At the DFT-r2SCAN level, tetragonal GeOSc in P4/nmm shows an electrons per atom (filled shells, O 2p) of 4.9 and a band centre from the Fermi level (filled shells, O 2p) of -5.18 eV. According to DFT-r2SCAN, monoclinic LaNiSi (lanthanum nickel silicide) in P2<sub>1</sub>/c has an electrons per atom (filled shells, Si 3p) of 3.0 and a band centre from the Fermi level (filled shells, Si 3p) of -2.92 eV. According to r2SCAN+rVV10, triclinic C<sub>22</sub>H<sub>28</sub>N<sub>4</sub>O<sub>6</sub> in P-1 has an electrons per atom (filled shells, N 2p) of 3.7 and a band centre from the valence band top (filled shells, N 2p) of -4.37 eV. At the r2SCAN+rVV10 level, triclinic Y<sub>6</sub>NiI<sub>10</sub> (yttrium nickel iodide) in P-1 shows an electrons per atom (filled shells, Y 4d) of 2.0, a band centre from the valence band top (filled shells, Y 4d) of -2.63 eV, an electrons per atom (filled shells, Ni 3d) of 8.6, a band centre from the valence band top (filled shells, Ni 3d) of -2.27 eV, an electrons per atom (filled shells, I 5p) of 5.3 and a band centre from the valence band top (filled shells, I 5p) of -3.99 eV. According to DFT-r2SCAN, rhombohedral YAg<sub>3</sub>S<sub>3</sub> (yttrium silver sulfide) in R-3 has an electrons per atom (filled shells, Ag 4d) of 9.8, a band centre from the valence band top (filled shells, Ag 4d) of -3.43 eV, an electrons per atom (filled shells, Y 4d) of 1.8, an electrons per atom (filled shells, S 3p) of 4.9 and a band centre from the valence band top (filled shells, S 3p) of -2.73 eV. At the DFT-r2SCAN level, hexagonal intermetallic Ti<sub>3</sub>Rh<sub>2</sub>Au<sub>3</sub> in P-62m shows an electrons per atom (filled shells, Ti 3d) of 2.8, a band centre from the Fermi level (filled shells, Ti 3d) of -2.34 eV, an electrons per atom (filled shells, Rh 4d) of 8.3, a band centre from the Fermi level (filled shells, Rh 4d) of -3.26 eV, an electrons per atom (filled shells, Au 5d) of 9.6 and a band centre from the Fermi level (filled shells, Au 5d) of -5.05 eV. At the DFT-r2SCAN level, hexagonal intermetallic Sc<sub>3</sub>NiPt<sub>2</sub>Sn<sub>3</sub> in P-62m shows an electrons per atom (filled shells, Sn 5s) of 1.4, a band centre from the Fermi level (filled shells, Sn 5s) of -8.28 eV, an electrons per atom (filled shells, Sn 5p) of 3.0 and a band centre from the Fermi level (filled shells, Sn 5p) of -3.63 eV. According to DFT-r2SCAN, monoclinic As<sub>4</sub>Hf<sub>2</sub>Ni<sub>2</sub>Pt<sub>2</sub>Ti in Pm has an electrons per atom (filled shells, Pt 5d) of 8.8, a band centre from the Fermi level (filled shells, Pt 5d) of -4.19 eV, an electrons per atom (filled shells, As 4s) of 1.6, a band centre from the Fermi level (filled shells, As 4s) of -12.31 eV, an electrons per atom (filled shells, As 4p) of 3.8 and a band centre from the Fermi level (filled shells, As 4p) of -4.59 eV. According to DFT-r2SCAN, tetragonal intermetallic Sc<sub>5</sub>Pd<sub>4</sub>Sn in P4/mmm has an electrons per atom (filled shells, Sn 5p) of 3.1 and a band centre from the Fermi level (filled shells, Sn 5p) of -3.12 eV. At the r2SCAN+rVV10 level, tetragonal Ba<sub>2</sub>SSe in I4<sub>1</sub>/amd shows an electrons per atom (filled shells, Ba 5p) of 6.0, a band centre from the valence band top (filled shells, Ba 5p) of -11.75 eV, an electrons per atom (filled shells, Se 4p) of 5.5, a band centre from the valence band top (filled shells, Se 4p) of -0.77 eV, an electrons per atom (filled shells, S 3p) of 5.5 and a band centre from the valence band top (filled shells, S 3p) of -0.86 eV. According to r2SCAN+rVV10, monoclinic AuCl<sub>3</sub>S in C2/c has an electrons per atom (filled shells, Au 5d) of 9.3, a band centre from the valence band top (filled shells, Au 5d) of -3.09 eV, an electrons per atom (filled shells, S 3p) of 3.8, a band centre from the valence band top (filled shells, S 3p) of -3.43 eV, an electrons per atom (filled shells, Cl 3p) of 5.3 and a band centre from the valence band top (filled shells, Cl 3p) of -2.86 eV. According to r2SCAN+rVV10, orthorhombic C<sub>6</sub>H<sub>8</sub>N<sub>2</sub>NiO<sub>4</sub>S in Cmcm has an electrons per atom (filled shells, C 2p) of 2.8, a band centre from the valence band top (filled shells, C 2p) of -5.15 eV, an electrons per atom (filled shells, O 2p) of 4.9, a band centre from the valence band top (filled shells, O 2p) of -4.62 eV, an electrons per atom (filled shells, S 3p) of 1.2 and a band centre from the valence band top (filled shells, S 3p) of -7.79 eV. At the DFT-r2SCAN level, MnPdTe in F-43m shows an electrons per atom (filled shells, Mn 3d) of 5.4, a band centre from the Fermi level (filled shells, Mn 3d) of -4.06 eV, an electrons per atom (filled shells, Pd 4d) of 9.4, a band centre from the Fermi level (filled shells, Pd 4d) of -3.96 eV, an electrons per atom (filled shells, Te 5s) of 1.8 and a band centre from the Fermi level (filled shells, Te 5s) of -12.83 eV. At the r2SCAN+U level, Ba2PuTaO6 in C2/m shows an electrons per atom (filled shells, Ba 5p) of 5.9, a band centre from the valence band top (filled shells, Ba 5p) of -13.14 eV, an electrons per atom (filled shells, Pu 6d) of 1.2, a band centre from the valence band top (filled shells, Pu 6d) of -4.61 eV, an electrons per atom (filled shells, Pu 5f) of 5.3 and a band centre from the valence band top (filled shells, Pu 5f) of -0.50 eV. According to DFT-r2SCAN, tetragonal intermetallic ScZr<sub>4</sub>In<sub>5</sub> in P4/mmm has an electrons per atom (filled shells, In 5p) of 2.3 and a band centre from the Fermi level (filled shells, In 5p) of -2.73 eV. According to DFT-r2SCAN, tetragonal intermetallic ZrNiGa<sub>5</sub> in P4/mmm has an electrons per atom (filled shells, Zr 4d) of 3.3, a band centre from the Fermi level (filled shells, Zr 4d) of -3.08 eV, an electrons per atom (filled shells, Ni 3d) of 8.9, a band centre from the Fermi level (filled shells, Ni 3d) of -2.86 eV, an electrons per atom (filled shells, Ga 4s) of 1.1 and a band centre from the Fermi level (filled shells, Ga 4s) of -7.16 eV.